Calculated properties

[HSE06] SrAg2SiSTe3 [Cm, No. 8]: wavenumber of the lowest-lying optical phonon at the Brillouin zone centre (negative if imaginary) = 20.74 cm⁻¹
[PET-OMAD-S (machine-learned potential)] TiVCu2Ge4 [P4mm, No. 99]: wavenumber of the lowest-lying optical phonon at the Brillouin zone centre (negative if imaginary) = 95.93 cm⁻¹
[PET-MAD-S 1.6 (machine-learned potential)] Sc2InYN4 [P4mm, No. 99]: wavenumber of the lowest-lying optical phonon at the Brillouin zone centre (negative if imaginary) = 113.8 cm⁻¹
[PET-OMat-S (machine-learned potential)] Nb5Cr [P4/mmm, No. 123]: wavenumber of the lowest-lying optical phonon at the Brillouin zone centre (negative if imaginary) = 25.75 cm⁻¹
[PBEsol] TiFeIrZn [F-43m, No. 216]: wavenumber of the lowest-lying optical phonon at the Brillouin zone centre (negative if imaginary) = 178.6 cm⁻¹
[PET-OMAD-S (machine-learned potential)] WGe2 [I4/mmm], +1.5% uniaxial strain along [100], other dimensions held: wavenumber of the lowest-lying optical phonon at the Brillouin zone centre (negative if imaginary) = 159.4 cm⁻¹
[PBEsol] Rb3TeO3F3 [R3, No. 146]: wavenumber of the lowest-lying optical phonon at the Brillouin zone centre (negative if imaginary) = 48.82 cm⁻¹, average ε∞ = 2.543, long-wavelength index of refraction (isotropic average) = 1.595, birefringence n∥ − n⊥ relative to the optic axis = -0.016
[MACE-MPA-0 (machine-learned potential)] Co4Cu5 [I4/mmm, No. 139]: wavenumber of the lowest-lying optical phonon at the Brillouin zone centre (negative if imaginary) = 128.8 cm⁻¹
[r²SCAN+D3(BJ)-ATM] CsBi2F7 [Cmmm, No. 65], pressurized to 7.5 GPa: wavenumber of the lowest-lying optical phonon at the Brillouin zone centre (negative if imaginary) = -136.7 cm⁻¹, average ε∞ = 2.859, long-wavelength index of refraction (isotropic average) = 1.691
[PBEsol] FePd3Ni4 [I4/mmm, No. 139]: wavenumber of the lowest-lying optical phonon at the Brillouin zone centre (negative if imaginary) = 118.9 cm⁻¹
[PET-OMat-S (machine-learned potential)] WVC2 [P-6, No. 174]: wavenumber of the lowest-lying optical phonon at the Brillouin zone centre (negative if imaginary) = 172.6 cm⁻¹
[r2SCAN] high-temperature tetragonal niobium oxyphosphate, (100) in-plane biaxial strain of +1.6%, no out-of-plane cell relaxation: wavenumber of the lowest-lying optical phonon at the Brillouin zone centre (negative if imaginary) = 65.86 cm⁻¹